First-principles data

Q: What does r2SCAN shifted to the HSE06 gap with spin–orbit coupling give for ULiCsF8 (space group I-4)?
A: The onset of direct absorption at 1 per μm is 4.12 eV, the computed onset above band gap is 0.01 eV, the onset of direct absorption at 10 per μm is 4.54 eV, the direct absorption at 589 nm is 0.00 per μm and the efficiency of an ideal solar cell 0.5 μm thick by direct absorption is 0.0 %.

Task: estimate the r2SCAN+U+rVV10 shifted to the HSE06 gap result for NpMnKCl6 (space group P-31c).
Answer: onset of direct absorption at 1 per μm 3.90 eV, computed onset above band gap 0.14 eV, onset of direct absorption at 10 per μm 4.84 eV, direct absorption at 589 nm 0.00 per μm and efficiency of an ideal solar cell 0.5 μm thick by direct absorption 0.1 %